DFT results

r²SCAN+U predicts that Mn3Cr4O12 [R3c] has a density of 4.98 g/cm³.

r²SCAN gives U2OsC2 [I4/mmm] a density of 15.25 g/cm³, an energy above competing phases of -53 meV/atom, a cohesive energy of 7.14 eV/atom and a states at Fermi level of 0.40 per eV per atom.

r²SCAN predicts that Li2Dy3O(BO3)3 [P1] has a density of 5.55 g/cm³ and an energy above competing phases of 67 meV/atom.

r²SCAN gives Sr3Y2Cu4Si3 [P-3m1] a density of 4.33 g/cm³ and a cohesive energy of 4.04 eV/atom.